First-principles data

Q: What does PET-OMAD-S (machine-learned potential) give for YPdCu2 (Fm-3m)?
A: The cell volume V (Z = 4) is 255.9 Å³.

Task: estimate the MACE-MPA-0 (machine-learned potential) result for As3 Ga2 In3 P2 (R3m, rhombohedral).
Answer: unit-cell volume (hexagonal axes) 785.3 Å³ and number of atoms in the cell 30

Task: estimate the r2SCAN+rVV10 result for SrSn2S4 (Pnma).
Answer: volume of the conventional unit cell 816.5 Å³, number of formula units Z 4 and volume per atom 29.16 Å³

Task: estimate the PBEsol result for Ge3 Te4 (C2/m, monoclinic).
Answer: cell volume V 377.5 Å³ and number of formula units Z 2

Task: estimate the PET-OMat-S (machine-learned potential) result for Cu1 In1 S3 Sr1 (Cmcm, orthorhombic).
Answer: cell volume V (24 atoms) 508.6 Å³ and volume per atom 21.19 Å³

Q: What does MACE-MPA-0 (machine-learned potential) give for Cl6 K1 Mn1 Sc1 (P312, trigonal) (remark: doubtful: it relaxed to a cell whose proportions differ from the given one's by over 8%)?
A: The unit-cell volume (9 atoms) is 279.7 Å³.

Q: What does r2SCAN+rVV10 give for Mg2 O6 Sn3 Zn1 (Pm, monoclinic)?
A: The cell volume V (Z = 1) is 185.3 Å³ and the volume per atom is 15.44 Å³.

Task: estimate the r2SCAN result for Al1 Cu3 O6 (Pmma, orthorhombic).
Answer: volume of the unit cell 194.0 Å³ and number of atoms in the cell 20

Task: estimate the GFN1-xTB (tight binding) result for Ge3C (P3m1).
Answer: cell volume 147.6 Å³, number of atoms in the cell 8 and volume per atom 18.45 Å³

Task: estimate the r2SCAN result for Ge2 Pt1 Sm1 (Immm, orthorhombic).
Answer: unit cell volume (Z = 8) 633.6 Å³

Q: What does PBEsol give for In1 Ni1 O3 (Pnma, orthorhombic) (remark: doubtful)?
A: The unit-cell volume is 199.5 Å³ and the number of formula units Z is 4.

Task: estimate the optB88-vdW result for Co2 Ga10 Sc1 Y1 (Pmmm, orthorhombic).
Answer: unit cell volume 239.9 Å³ and number of formula units Z 1

Q: What does r2SCAN+U give for Cr1 F3 (R-3c, rhombohedral)?
A: The unit cell volume (hexagonal axes) is 278.6 Å³ and the number of atoms in the cell is 24.

Task: estimate the PBEsol result for 1T-LiTiS2.
Answer: volume of the conventional unit cell 61.05 Å³ and number of formula units Z 1

Task: estimate the PET-OMat-S (machine-learned potential) result for Zr2N2O (I4/mmm).
Answer: cell volume V (Z = 2) 179.1 Å³ and volume per atom 17.91 Å³

Q: What does MS0 give for Cs1 H2 O3 P1 S1 (Cm, monoclinic)?
A: The volume of the conventional unit cell (16 atoms) is 275.2 Å³ and the volume per atom is 17.20 Å³.